Task: estimate the r2SCAN result for Ca3YO4 [I4/mmm].
Answer: ΔEf -3.1 eV/atom